DFT results

hexagonal Al6 Co1 Cu1 (space group P-6m2, no. 187) by MACE-MPA-0 (machine-learned potential) → cell volume 116.9 Å³, number of atoms in the cell 8
Pb4TeSe3 (space group C2/m) by PBEsol → unit cell volume (32 atoms) 959.3 Å³
trigonal Al1 Mn8 Nb2 V1 (space group P3m1, no. 156) by PBE → unit-cell volume 151.1 Å³, number of formula units Z 1
orthorhombic Hf1 Si1 Ta1 (space group Fmmm, no. 69) by MACE-MPA-0 (machine-learned potential) → conventional cell volume 416.1 Å³, number of atoms in the cell 24, volume per atom 17.34 Å³
cubic Ni1 O1 (space group Fm-3m, no. 225) by r2SCAN+rVV10 → unit cell volume (Z = 4) 71.44 Å³
Mg2HgO3 (space group P2/m) by r2SCAN-L → cell volume 136.4 Å³, number of atoms in the cell 12
orthorhombic Nb1 Sb1 Se4 (space group Cmmm, no. 65) by PET-OMAD-S (machine-learned potential) → volume of the unit cell (12 atoms) 314.7 Å³, volume per atom 26.23 Å³
rhombohedral S2 Ta1 (space group R-3m, no. 166) by r2SCAN+D3(BJ) → unit cell volume (hexagonal axes, 9 atoms) 177.5 Å³
orthorhombic Si1 Ta1 Zr1 (space group Imma, no. 74) by r2SCAN → unit cell volume 213.9 Å³, number of formula units Z 4, volume per atom 17.83 Å³
monoclinic Cl2 Ge3 La3 (space group C2/m, no. 12) by r2SCAN+rVV10 → unit cell volume 828.2 Å³, number of atoms in the cell 32, volume per atom 25.88 Å³
tetragonal La4 O1 Sn2 (space group I4/mmm, no. 139) by r2SCAN → unit-cell volume 420.7 Å³, number of formula units Z 2
rhombohedral As1 Ca3 O8 P1 (space group R3m, no. 160) by PBEsol → volume of the conventional unit cell (hexagonal axes, Z = 3) 467.0 Å³, volume per atom 11.97 Å³
Ag4Zn2InGa (space group Cmmm) by r2SCAN+SOC → unit cell volume 272.1 Å³, number of atoms in the cell 16
monoclinic Al2 Cu2 Se3 Te1 (space group C2, no. 5) by r2SCANh → cell volume (16 atoms) 367.4 Å³
hexagonal Ag1 Al6 Cu3 Sc2 (space group P-6m2, no. 187) by r2SCAN → cell volume 193.9 Å³, number of formula units Z 1, volume per atom 16.16 Å³
monoclinic Ca6 Ni5 O15 (space group P21, no. 4) by r2SCAN+U → volume of the conventional unit cell (Z = 2) 592.8 Å³
cubic C5 Si3 (space group P-43m, no. 215) by WC → unit cell volume 73.17 Å³, number of atoms in the cell 8, volume per atom 9.147 Å³
rhombohedral H2 I1 Lu3 O3 (space group R3m, no. 160) by r2SCAN+D3 → cell volume (hexagonal axes, Z = 3) 391.8 Å³
zinc-blende AlP (space group F-43m) by optB86b-vdW → cell volume (8 atoms) 165.4 Å³
rhombohedral Cd4 S4 Se1 Zn1 (space group R3m, no. 160) by PET-OMat-S (machine-learned potential) → unit cell volume (hexagonal axes) 769.0 Å³, number of formula units Z 3, volume per atom 25.63 Å³
hexagonal B2 Cr1 (space group P63/mmc, no. 194) by r2SCAN → unit-cell volume (Z = 4) 92.86 Å³
tetragonal Hf2 N2 O1 Ti1 (space group I4/mmm, no. 139) by SevenNet-0 (machine-learned potential) → conventional cell volume 134.6 Å³, number of formula units Z 2, volume per atom 11.21 Å³
orthorhombic Li1 Mn1 O2 Rb1 (space group Amm2, no. 38) by r2SCAN → volume of the unit cell 150.8 Å³, number of formula units Z 2
cubic Al1 Nb6 Rh1 (space group Pm-3, no. 200) by r2SCAN → unit cell volume (Z = 1) 137.5 Å³
CdS (space group P3121) by HISS (remark: doubtful: this method may have relaxed the cell to another structure than the given one) → volume of the unit cell (6 atoms) 133.6 Å³
columbite-type NiV2O6 (space group Pbcn, no. 60) by r2SCAN+U+rVV10 → cell volume V (Z = 4) 350.6 Å³, volume per atom 9.740 Å³
orthorhombic Se1 Te2 Zn3 (space group C222, no. 21) by vdW-DF-C09 → unit-cell volume 625.9 Å³, number of atoms in the cell 24
monoclinic Br6 Ge2 Sr1 (space group C2/m, no. 12) by r2SCAN+rVV10 → unit cell volume (18 atoms) 570.7 Å³, volume per atom 31.70 Å³
monoclinic Li2 Mg1 Nb2 O8 Ta2 (space group P2/m, no. 10) by r2SCAN → unit cell volume (Z = 1) 153.3 Å³, volume per atom 10.22 Å³
tetragonal Co1 Ga1 Ru1 Zn1 (space group I-4m2, no. 119) by r2SCAN → conventional cell volume 103.8 Å³, number of formula units Z 2, volume per atom 12.98 Å³
tetragonal As1 B2 In2 P5 (space group I-4m2, no. 119) by PBEsol → cell volume V 356.4 Å³, number of formula units Z 2, volume per atom 17.82 Å³
PbSrTi2O6 (space group P4/mmm) by r2SCAN → volume of the unit cell 121.1 Å³, number of formula units Z 1, volume per atom 12.11 Å³